Computed values

| crystal | symmetry | method | number of interstitial electrons per formula unit |
|---|---|---|---|
| MgSc<sub>2</sub>O | R3m, No. 160 | r²SCAN | 0.78 |
| Al<sub>2</sub>Cu<sub>6</sub>Ca<sub>3</sub> | Im-3m, No. 229 | r²SCAN | 0.15 |
| Ca<sub>4</sub>NS | P2/m, No. 10 | r2SCAN+rVV10 | 1.09 |
| Y<sub>3</sub>SiN | Cmcm, No. 63 | r²SCAN | 0.07 |